DFT results

crystal; symmetry; theory; result
HfH2S; R3m; r2SCAN+rVV10; "conventional cell volume (hexagonal axes) 130.2 Å³; number of atoms in the cell 12"
RbNi3O6; Cmcm; r2SCAN+rVV10; cell volume (Z = 4) 543.2 Å³
alpha-SnS; Pnma; r2SCAN+rVV10; unit-cell volume (Z = 4) 197.1 Å³
InSb; Imm2; SevenNet-0 (machine-learned potential); "cell volume V 113.8 Å³; number of atoms in the cell 4"
orthorhombic NaClO4; Cmcm; PBE0; "cell volume V 332.9 Å³; number of formula units Z 4"
cubic ZrN; -; PBE; "unit cell volume 98.11 Å³; number of formula units Z 4; volume per atom 12.26 Å³"
Ba3Au; P6322; r2SCAN; "unit cell volume 428.1 Å³; number of atoms in the cell 8"
beta-HgS; -; PBEsol; cell volume V (Z = 4) 204.2 Å³